First-principles data

Crystal, Space group, Theory, Result
SrO2, "I4/mmm, tetragonal", DFT (r2SCAN), volume of the conventional unit cell (Z = 2) 83.40 Å³; volume per atom 13.90 Å³
ordered La3GeTe1.5S0.5, "C2/m, monoclinic", r2SCAN+rVV10, volume of the conventional unit cell (24 atoms) 753.6 Å³
Zn6Cu9Mn2Ce2, "R-3m, rhombohedral", DFT-PBE, "volume of the conventional unit cell (hexagonal axes, 57 atoms) 857.3 Å³"
TiTaN2, "P4/mmm, tetragonal", DFT (LDA), volume of the conventional unit cell 38.94 Å³; number of atoms in the cell 4; volume per atom 9.736 Å³
CdS2C2N2, "C2/m, monoclinic", r2SCAN+D4, volume of the conventional unit cell 266.6 Å³; number of atoms in the cell 14; volume per atom 19.04 Å³
Ni8CrV, "P4/m, tetragonal", optB88-vdW, volume of the conventional unit cell 109.5 Å³; number of formula units Z 1
SrK2P6, "R-3m, rhombohedral", LAK, volume of the conventional unit cell (hexagonal axes) 739.5 Å³; number of atoms in the cell 27; volume per atom 27.39 Å³
Ga2AlPSb2, "I-4m2, tetragonal", DFT (LDA), volume of the conventional unit cell (12 atoms) 301.1 Å³